Computed values

When a sheet of MgSnAt4 [C2/m] (1 layer) is calculated with r2SCAN+D3(BJ), the cleavage energy is 0.20 J m-2.
When a sheet of MgSnO2 [Pmm2] (2 layers) is calculated with r2SCAN+rVV10, the cleavage energy is 0.41 J m-2.
We ran rVV10 on a sheet of WSTe [Imm2] (2-layer slab) and found that its cleavage energy is 0.49 J m-2.
We ran r2SCAN+rVV10 on a sheet of MnTeMoO6 [P2_12_12] (2-layer slab) (remark: not the ground state) and found that its cleavage energy is 0.55 J m-2.
We ran r2SCAN+D3(BJ) on a sheet of Zr2TaSnSe8 (zirconium tantalum tin selenide) [Pm] (1 layer thick) and found that its cleavage energy is 0.36 J m-2.
We ran r2SCAN+D3(BJ) on a sheet of TaPtTe5 (tantalum platinum telluride) [Cmcm] (2-layer slab) and found that its cleavage energy is 0.42 J m-2.
When a sheet of MgPSe3 [R-3] (2 layers) is calculated with r2SCAN+D3(BJ), the cleavage energy is 0.29 J m-2.
We ran rVV10 on a sheet of AsSe2 [C2/m] (1 layer) and found that its cleavage energy is 0.39 J m-2.
When a sheet of orthorhombic Sb2S3 (1 layer thick) is calculated with rev-vdW-DF2, the cleavage energy is 0.51 J m-2.
When a sheet of Ti2Mo3S10 [Cm] (2 layers) is calculated with r2SCAN+D3(BJ), the cleavage energy is 0.49 J m-2.
We ran r2SCAN+D3(BJ) on a sheet of As2Se3 [C2/m] (1 layer) and found that its cleavage energy is 0.40 J m-2.
When a sheet of AsP [R-3m] (2-layer slab) is calculated with r2SCAN+D3(BJ), the cleavage energy is 0.53 J m-2.